Calculated properties

formula, symmetry, functional, result
strontium copper oxide Sr4Cu2O7, "C2/m, No. 12", r2SCAN+U, unit cell volume (26 atoms) 360.1 Å³
C14 ZrAl2, P63/mmc, revTPSS, volume of the unit cell 209.0 Å³; number of formula units Z 4
zincblende CdS, -, MACE-MPA-0 (machine-learned potential), unit cell volume 210.4 Å³; number of atoms in the cell 8
sodium barium rhodium hydride NaBaRhH6, "F-43m, No. 216", r2SCAN, unit cell volume 470.2 Å³; number of formula units Z 4
W2TaMo3 intermetallic, "Cmm2, No. 35", EAM (force field), cell volume 192.9 Å³; number of formula units Z 2
RbIn2TlSe4, P-6m2, rMS-RPBEl, unit cell volume 232.2 Å³; number of formula units Z 1
Ti5CuAl4 intermetallic, "P4/mmm, No. 123", SevenNet-l3i5 (machine-learned potential), volume of the conventional unit cell (10 atoms) 158.3 Å³
LiNiGa2 intermetallic, "Fm-3m, No. 225", LDA, unit cell volume (Z = 4) 190.2 Å³
niobium vanadium molybdenum selenide NbVMo2Se8, "Pmm2, No. 25", HSE06+D3(BJ), cell volume 230.4 Å³; number of formula units Z 1
Ge3Bi2Se3Te3, C2/m, PBE, cell volume (22 atoms) 649.3 Å³
antiperovskite La3InN, "Pm-3m, No. 221", TM, cell volume V 132.7 Å³; number of atoms in the cell 5
aluminum titanium oxide Al2Ti2O7, "C2/m, No. 12", r2SCAN, volume of the conventional unit cell 458.9 Å³; number of atoms in the cell 44
beta-CuCl, -, PBE, cell volume 80.56 Å³; number of formula units Z 2
W(AsO3)(AsO4), P-3, r2SCAN+U, cell volume V (Z = 2) 293.6 Å³; volume per atom 14.68 Å³
gallium rhenium iodide GaReI6, "P-1, No. 2", r2SCAN+rVV10, unit cell volume (Z = 6) 1960 Å³
Bi2Ti2O7, Fd-3m, r2SCAN, volume of the conventional unit cell 1100 Å³; number of formula units Z 8